DFT results

Cs2CrP2 in P-1
functional: HSE06+D3
ρ_calc: 4.05 g/cc